Compound, Symmetry, Functional, Result
strontium tetraborate (SrB4O7), No. 31, r2SCAN, upper bound on the polarization switching barrier 166 meV atom⁻¹; potential-well depth of the polar phase (upper limit) 98.7 meV atom⁻¹; upper bound on the ideal switching field 442 MV/cm; nonpolar reference energy per atom above the polar state 166 meV atom⁻¹
AlSiCN, No. 156, r2SCAN, upper bound on the polarization switching barrier 309 meV atom⁻¹; upper bound on the ideal switching field 50.6 MV/cm; nonpolar reference energy per atom above the polar state 309 meV atom⁻¹